Computed values

Formula; Symmetry; Case; Functional; Remark; Result; experiment
Cs4SmTb3Se8; R-3m, #166; -; r2SCAN+rVV10; -; "nearest neighbours (Tb–Se) 2.90 Å; nearest neighbours (Sm–Se) 2.93 Å; nearest neighbours (Cs–Se) 3.55 Å"; -
Rb2PdH4; P42/mnm, #136; -; r2SCAN; -; "electronic permittivity 2.70; ionic permittivity 2.79; refractive index 1.64; birefringence 0.022; reflectance below the gap 0.059; electronic polarisability 12.7 Å³ per formula unit"; -
Cd2SeTe (110) covered by Rh2Ge; -; -; r2SCAN with HSE06 band edges; "this method failed a lab check: a barrier's change between two contacts on one III–V crystal; this method failed a lab check: a barrier's change between two nitrides or other such compounds on Si or Ge"; "electron barrier -0.03 eV; hole barrier 1.12 eV"; -
Mg2GeO4; Fd-3m; -; HSE06; -; "calculated least direct gap 5.25 eV; density 4.39 g/cm³; energy above competing phases -14 meV/atom"; "density 4.389 g/cm³ (spinel, single crystal, 298 K); Mg2GeO4 (spinel, Fd-3m): optical gap 5.1 eV (film, spectroscopic ellipsometry)"
ScTaP; Pnma; -; r2SCAN; -; "interband ε2 (3 eV) 12; interband ε2 (5 eV) 9.3"; -
MgNi3As2; C2/m, #12; -; r2SCAN; -; "states at the Fermi level per eV per atom of its element (Ni 3d) 0.59; states at the Fermi level per eV per atom of its element (As 4s) 0.035; states at the Fermi level per eV per atom of its element (As 4p) 0.34"; -
MgAu2Zn; P4/mmm; -; r2SCAN; -; phonon-limited resistivity at 300 K 8.0 μΩ cm; -
Li2NiP2S6; P312, #149; -; r2SCAN; -; "energy above hull 7 meV/atom; cohesive energy 3.68 eV/atom; density 2.63 g/cm³"; -
KCu2MnCl6; C2/c; -; r2SCAN+U+rVV10; -; "resistivity times mean free path along worst axis 349 ×10⁻¹⁶ Ω m²; spin polarisation of current 100 %"; -
CaLaAlHfO6; P21, #4; -; r2SCAN; -; bulk modulus 186 GPa; -
NbV2Ir; Ama2, #40; 193Ir Mössbauer effect; r2SCAN; -; isomer shift against Ir metal (Ir) 2.10 mm/s; -
Bi4MgTe7; P-3m1, #164; -; r2SCAN+rVV10; -; calculated band gap 0.82 eV; -